HSE06 with spin-orbit coupling run on potassium cadmium trifluoride (space group Pnma) finished: difference between the direct and fundamental band gaps (HSE06+SOC) = 0.06 eV, HSE06 energy gap without minus with spin-orbit interaction = 0.01 eV
HSE06 with spin-orbit coupling run on KCuMgTe2 (space group P3m1) finished: difference between the direct and fundamental band gaps (HSE06+SOC) = 0.00 eV, HSE06 energy gap without minus with spin-orbit interaction = 0.17 eV
HSE06 with spin-orbit coupling run on BiInS3 (space group Pnma) finished: difference between the direct and fundamental band gaps (HSE06+SOC) = 0.33 eV, HSE06 energy gap without minus with spin-orbit interaction = 0.35 eV